Calculated properties

BaSrMgSbP (Cmc21) (for T = 600 K) was studied in r2SCAN+rVV10, where its median velocity of phonons carrying heat along the worst-conducting direction equals 1.5 km/s and its median relaxation time of heat-carrying phonons along the lowest-κ direction equals 11 ps.